Simulation summary

HfZr8Os3B12 (Pmm2) was studied in r²SCAN, where its compression modulus equals 236 GPa.
InTiPt6 (P4/mmm) (on the lattice of CaTiPt6) was studied in r²SCAN, where its ⟨dNN⟩ equals 2.771 Å and its mean distance d_avg of the 12 nearest atoms from the In site equals 2.873 Å.
Within r²SCAN, RhPd2Cu5 (I4/mmm) is found to have a Drude plasma frequency of 4.14 eV, an rms electron group velocity at EF of 3.72 ×10⁵ m/s, a ρλ of 13.4 ×10⁻¹⁶ Ω m², a minimum plasma frequency of 3.99 eV, a maximum plasma frequency of 4.41 eV and a product of bulk resistivity and mean free path (ρ0λ) along the optimal axis of 11.5 ×10⁻¹⁶ Ω m².
In the lab, MnS2 (pyrite, Pa-3) shows a density of 3.4816 g/cm³ (301 K, X-ray diffraction). Within rev-vdW-DF2, MnS2 (manganese disulphide) (Fmm2) is found to have a volumetric mass density of 4.105 g cm⁻³, a ⟨dNN⟩ of 2.268 Å, a lattice parameter a of 3.086 Å, a unit-cell edge length b of 11.79 Å, a c lattice constant of 5.295 Å and a mean distance d_avg of the 6 nearest atoms from the Mn site of 2.271 Å.